Compound, Space group, Theory, Result
Se5 Sn3 Te1 Zn3, P3m1, SevenNet-0 (machine-learned potential), volume of the conventional unit cell 368.6 Å³; number of formula units Z 1
C18H17NO3S, P-1, r²SCAN+rVV10, unit cell volume 727.2 Å³; number of formula units Z 2